* NaTeO2Cl [P2_1/m]: r²SCAN Te 5s orbital occupancy per atom 1.4, occupied Te 5s band centre relative to the VBM -8.28 eV, Te 5p orbital occupancy per atom 1.9, occupied Te 5p band centre relative to the VBM -4.14 eV, Cl 3p orbital occupancy per atom 5.7, occupied Cl 3p band centre relative to the VBM -1.08 eV
* AcNpO4(OH)2 [P-1]: r2SCAN shifted to the HSE06 gap + SOC long-wavelength refractive index 1.94, high-frequency dielectric constant ε∞ 3.78, index of refraction n for 589 nm light 2.00, Δn (long-wavelength limit) 0.242, birefringence (λ = 589 nm) 0.265, Abbe number 20
* K4MnMo4O15 [P-3]: r2SCAN+U phonon cut-off frequency ν_max 959 cm⁻¹, highest LO phonon frequency at Γ 956 cm⁻¹, ⟨ωph⟩ 343 cm⁻¹, Debye temp. (from avg. phonon frequency) 659 K, largest gap in the phonon spectrum 287 cm⁻¹, ZPVE 63.9 meV/atom
* AgPdAuF6 [P4_2nm]: r²SCAN Ag 4d orbital occupancy per atom 9.8, occupied Ag 4d band centre relative to the VBM -1.34 eV, Pd 4d orbital occupancy per atom 7.8, occupied Pd 4d band centre relative to the VBM -3.76 eV, Au 5d orbital occupancy per atom 9.6, occupied Au 5d band centre relative to the VBM -1.30 eV
* AgInP2Se6 [P-31c], point defect Cl_Se, under the most favorable growth conditions for the defect: r2SCAN+rVV10 with HSE06 band edges formation energy with the Fermi level at midgap 0.96 eV
* Ga4Al2O9 [P-3c1]: HSE calculated smallest valence-to-conduction band separation at the same k-point 5.70 eV, calculated band gap including spin-orbit coupling 5.56 eV
* In3Ga2Al3P8 [Pm], neutral point defect P_Ga (site 1 of 2), 32-atom supercell, referenced to the pure elements: r²SCAN formation enthalpy 2.78 eV
* AuNpI6 [C2/m]: HSE calculated bandgap energy 0.40 eV
* RaThAs2 [R-3m]: r2SCAN+rVV10 electric field gradient Vzz at As 1.38 ×10²¹ V/m², asymmetry parameter η of the As EFG tensor 0.00, absolute value of the nuclear quadrupole coupling constant of arsenic 10.4 MHz, highest As NQR frequency 5.19 MHz
* orthorhombic bismuth tantalate: HSE06+D3 calculated bandgap energy 4.54 eV; vs experimental value: BiTaO4 (phase not stated): band gap 2.6 eV
* tetragonal TlS [I4/mcm]: r2SCAN+rVV10 valence-band hole effective mass within the ab plane 0.43 m0, c-axis hole effective mass 1.1 m0; vs experimental value: hole mass 0.11 m_e (tetragonal, density-of-states)
* Fe2Co3 [I4/mmm], point defect H_i: r²SCAN binding energy of a single interstitial H atom -0.61 eV, relaxation volume of one H interstitial 2.5 Å^3
* HgZnS2 [Pmn2_1]: r²SCAN density-of-states mass of conduction electrons 0.12 m0, effective density of states for electrons at T = 300 K 1e+18 per cm³, splitting between the lowest and second-lowest conduction bands 1.95 eV, effective mass of holes 0.68 m0, mdh* 1.5 m0, effective density of states in the valence band at 300 K 4.8e+19 per cm³
* Mg2Co5B4 [Fmmm]: r²SCAN ρλ along the worst axis 51.8 ×10⁻¹⁶ Ω m², spin polarization P of the electric current -35 %
* InAl3SbAs3 [P3m1], (0001) in-plane biaxial strain of +1%: GGA-PBEsol orientationally averaged effective hole mass (harmonic average) 0.182 m0, strain energy 2.084 meV/atom, average in-plane normal stress (+ tensile, − compressive) 1.296 GPa
* Cs3NaTe2 [Ibam]: r2SCAN+rVV10 formation energy -1.20 eV/atom
* Rb3Mn2Br8 [R-3m]: HSE calculated band gap in one spin channel 5.43 eV
* BaSbO(BO3) [Pnma], valence-band holes: r2SCAN + SOC Seebeck coefficient S at T = 300 K and doping concentration 1e+18 cm⁻³ 750 μV K⁻¹, Seebeck coefficient S at T = 300 K and doping concentration 1e+19 cm⁻³ 552 μV K⁻¹, Seebeck coefficient S at T = 300 K and doping concentration 1e+20 cm⁻³ 353 μV K⁻¹, Seebeck coefficient S at T = 300 K and doping concentration 1e+21 cm⁻³ 151 μV K⁻¹
* YCo2Rh2B4 [P4_2mc]: r²SCAN orbital-resolved DOS at EF for Y 4d (eV⁻¹ per Y atom) 0.27, orbital-resolved DOS at EF for Co 3d (eV⁻¹ per Co atom) 0.50, orbital-resolved DOS at EF for Rh 4d (eV⁻¹ per Rh atom) 0.29, orbital-resolved DOS at EF for B 2p (eV⁻¹ per B atom) 0.15
* Cu15O12(AsO4)2 [P-1]: r²SCAN G-modulus 34 GPa, Young's modulus (Y) 95 GPa
* LaMgGa4 [P6/mmm]: r²SCAN La 5d orbital occupancy per atom 2.3, centroid of the occupied La 5d PDOS (EF = 0) -2.16 eV, La 4f orbital occupancy per atom 0.1, centroid of the occupied La 4f PDOS (EF = 0) -1.51 eV, Ga 4s orbital occupancy per atom 1.1, centroid of the occupied Ga 4s PDOS (EF = 0) -6.45 eV
* Bi2CdNpO8 [Cmmm]: r²SCAN magnitude of ms(Np) with SOC 0.97 μ_B, net spin moment μS from a spin-orbit calculation 1.08 μB per formula unit
* Ra2Mn2OSe2F2 [I4/mmm]: r²SCAN electron effective mass 0.83 m0
* In7PAs6 [R3m], uniaxial strain ∥ [11-20]: -1%: r²SCAN lowest zone-centre optic mode frequency (negative when imaginary) 25.69 cm⁻¹